DFT results

AgSc$_{4}$S$_{2}$ (#63) by DFT-r2SCAN -> elastic stiffness constant C$_{44}$ 34.2 GPa, elastic stiffness constant C$_{55}$ 49.1 GPa, elastic stiffness constant C$_{66}$ 75.2 GPa
ScY$_{3}$O$_{6}$ (#148), uniaxial [0001] strain of +1.5% by MACE-MPA-0 (machine-learned potential) -> strain-induced change in total energy 1.216 meV/atom, uniaxial stress (+ tensile, − compressive) 1.822 GPa